Task: estimate the r2SCAN+rVV10 result for La4RhIrSe2 (P2/m).
Answer: 5d-projected local density of states at the Fermi level per eV per lanthanum atom 0.83, 4f-projected local density of states at the Fermi level per eV per lanthanum atom 0.082, 4d-projected local density of states at the Fermi level per eV per rhodium atom 0.092, 5d-projected local density of states at the Fermi level per eV per iridium atom 0.081 and 4p-projected local density of states at the Fermi level per eV per selenium atom 0.17

Task: estimate the BEEF-vdW result for Cu3Au3Ti2ZrHf3 (Cmm2).
Answer: E_f -0.3 eV/atom

Q: What does HSE06 with spin–orbit coupling give for mobile holes (h⁺) in Ag2La2O2SeS (P4mm)?
A: The Seebeck coefficient S at T = 300 K and doping concentration 1e+18 cm⁻³ is 465 uV/K, the Seebeck coefficient S at T = 300 K and doping concentration 1e+19 cm⁻³ is 274 uV/K, the Seebeck coefficient S at T = 300 K and doping concentration 1e+20 cm⁻³ is 129 uV/K and the Seebeck coefficient S at T = 300 K and doping concentration 1e+21 cm⁻³ is 48 uV/K.

Q: What does PBEsol give for Zr4HfN5 (I4/mmm) (-1.2% (001) biaxial strain)?
A: The cell volume per atom is 11 Å³/atom.

Q: What does Boltzmann transport in two models of scattering (r2SCAN's bands fitted to HSE06's, with spin-orbit coupling) give for Hf3NiS6 (R-3)?
A: The two-signed thermoelectric power at T = 300 K is 0.0 uV/K.

Q: What does HSE06+BSE give for La2RbCsO4 (P-6m2) (-1.5% (0001) biaxial strain)?
A: The refractive index n at 589 nm with electron-hole interaction is 2.058.

Task: estimate the r2SCAN+rVV10 result for ScNa2KBr6 (R3).
Answer: energy separation ΔE to the next valence band 0.00 eV

Q: What does r2SCAN+rVV10 give for Ge–Sb–Se–S glass (7 at.% Ge, 30 at.% Sb, 56 at.% Se and 7 at.% S) (remark: a learned potential made the glass)?
A: The ρ is 4.94 g/cc.

Q: What does HSE06 give for Hf2CdCaO6 (P21/m)?
A: The calculated band gap is 5.0 eV.

Q: What does r2SCAN+rVV10 give for F-43m InAs(110) on Pnma LaCrO3(001)?
A: The ideal work of separation is 0.97 J/m^2, the shortest distance across the interface is 2.15 Å and the dipole potential step across the interface is 0.51 eV.

Task: estimate the HSE06 result for Be on the Si site in silicon-oxygen glass (33.3 at.% Si and 66.7 at.% O) (site-to-site average) (remark: this method missed its lab check; a learned potential made the glass; HSE06 spreads holes too much in silica; often inside a band).
Answer: vertical charge transition level above the VBM, charge 0 to -1 7.03 eV and 0 → -1 charge transition level below the conduction band bottom, atoms fixed in the relaxed structure of charge state 0 0.46 eV

Task: estimate the r²SCAN result for Rh5TaZr6 (Immm).
Answer: mean Zr Bader volume 14.0 Å3, mean Ta Bader volume 21.4 Å3 and mean Rh Bader volume 22.0 Å3